Computed values

Crystal	Space group	System	Method	Remark	Effective mass of electrons [mₑ]
Zn6TiO8	Fm-3m	-	optPBE-vdW	-	0.23
pyrite PtN2	-	+0.5% uniaxial strain along [001]	r²SCAN	-	0.56
Ra3Ir2H12	P-3m1	-	r²SCAN	-	1.00
CsNaOsO4	I-4	-	vdW-DF3-opt1	-	3.22
PbZrO3	Pbam	+2% biaxial strain in the (001) plane	r2SCAN+rVV10	-	0.38
SnTiBr6	C2/m	-	r2SCAN+D3(BJ)	doubtful	0.86
CsBiZn2Br8	R-3	-	r2SCAN+rVV10	-	0.78
Rb2CaEuBi2	P-4m2	-	r2SCAN+rVV10	-	0.30
CaMgO2	Pmmn	-	r²SCAN	-	0.75
Li5Ni3Co2O10	P-1	-	r2SCAN+U	-	2.70
La6Sb4O12Se3	Fd-3m	-	r²SCAN	-	0.74
Na3RhCl6	P-31c	-	r²SCAN	-	5.00
SrMoO4	I41/a	at 16 GPa	GGA-PBEsol	doubtful	3.07
RaPo	Fm-3m	-	r2SCAN+rVV10	-	0.38
BiInO3	R-3	-	r²SCAN	-	0.52
HgMg4SSe4	R3m	-	GGA-PBEsol	-	0.12